DFT results

1. RhPd₂Au [R3̄m, rhombohedral]: DFT-r2SCAN number of electrons in occupied 4d states per Rh atom 8.1, normalized first moment of the occupied Rh 4d projected density of states about EF -2.56 eV, number of electrons in occupied 4d states per Pd atom 9.3, normalized first moment of the occupied Pd 4d projected density of states about EF -2.61 eV, number of electrons in occupied 5d states per Au atom 9.7, normalized first moment of the occupied Au 5d projected density of states about EF -4.27 eV
2. FeSiP₃O₁₁ [R3̄c, rhombohedral]: r2SCAN+U number of electrons in occupied 2p states per O atom 5.1, barycentre of the filled part of the O 2p band referenced to the valence band edge Ev -3.04 eV
3. Hf₂TiNiPd₃As₄ [Pm, monoclinic]: DFT-r2SCAN number of electrons in occupied 4d states per Pd atom 9.2, normalized first moment of the occupied Pd 4d projected density of states about EF -3.84 eV, number of electrons in occupied 4s states per As atom 1.6, normalized first moment of the occupied As 4s projected density of states about EF -12.13 eV, number of electrons in occupied 4p states per As atom 3.8, normalized first moment of the occupied As 4p projected density of states about EF -4.26 eV
4. PbTaSe₂ [P6̄m2, hexagonal]: DFT-r2SCAN number of electrons in occupied 6s states per Pb atom 1.9, normalized first moment of the occupied Pb 6s projected density of states about EF -8.44 eV, number of electrons in occupied 6p states per Pb atom 1.8, number of electrons in occupied 5d states per Ta atom 4.0, normalized first moment of the occupied Ta 5d projected density of states about EF -2.83 eV, number of electrons in occupied 4p states per Se atom 4.4
5. LaCo₂Sn₂ [P4/nmm, tetragonal]: DFT-r2SCAN number of electrons in occupied 5d states per La atom 2.2, normalized first moment of the occupied La 5d projected density of states about EF -2.29 eV, number of electrons in occupied 4f states per La atom 0.2, normalized first moment of the occupied La 4f projected density of states about EF -1.40 eV, number of electrons in occupied 3d states per Co atom 7.8, normalized first moment of the occupied Co 3d projected density of states about EF -2.08 eV
6. CrMnB₂ [Amm2, orthorhombic]: DFT-r2SCAN number of electrons in occupied 3d states per Cr atom 5.2, normalized first moment of the occupied Cr 3d projected density of states about EF -2.73 eV, number of electrons in occupied 3d states per Mn atom 5.7, normalized first moment of the occupied Mn 3d projected density of states about EF -2.91 eV, number of electrons in occupied 2p states per B atom 2.6, normalized first moment of the occupied B 2p projected density of states about EF -5.28 eV
7. Y2Ag2Ge3 [Cmcm]: DFT-r2SCAN number of electrons in occupied 4p states per Ge atom 3.1, normalized first moment of the occupied Ge 4p projected density of states about EF -3.52 eV
8. Nd₃Si₂O₈Cl [C2/c, monoclinic]: DFT-r2SCAN number of electrons in occupied 3p states per Cl atom 5.4, barycentre of the filled part of the Cl 3p band referenced to the valence band edge Ev -1.51 eV
9. MgZn₃Al₃ [P6₃/m, hexagonal]: DFT-r2SCAN number of electrons in occupied 3d states per Zn atom 10, normalized first moment of the occupied Zn 3d projected density of states about EF -7.99 eV, number of electrons in occupied 3p states per Al atom 2.6, normalized first moment of the occupied Al 3p projected density of states about EF -4.36 eV
10. CsGeVF₆ [P1, triclinic]: r2SCAN+U number of electrons in occupied 3d states per V atom 3.0, barycentre of the filled part of the V 3d band referenced to the valence band edge Ev -2.32 eV, number of electrons in occupied 2p states per F atom 5.6, barycentre of the filled part of the F 2p band referenced to the valence band edge Ev -4.88 eV
11. C15 Laves phase CeIr₂: DFT-r2SCAN number of electrons in occupied 5d states per Ce atom 2.4, normalized first moment of the occupied Ce 5d projected density of states about EF -3.12 eV, number of electrons in occupied 4f states per Ce atom 1.1, normalized first moment of the occupied Ce 4f projected density of states about EF -0.95 eV, number of electrons in occupied 5d states per Ir atom 7.9, normalized first moment of the occupied Ir 5d projected density of states about EF -3.07 eV
12. Y₂Rh₃PdGe₄ [P4̄m2, tetragonal]: DFT-r2SCAN number of electrons in occupied 4s states per Ge atom 1.3, normalized first moment of the occupied Ge 4s projected density of states about EF -9.37 eV, number of electrons in occupied 4p states per Ge atom 2.8, normalized first moment of the occupied Ge 4p projected density of states about EF -3.65 eV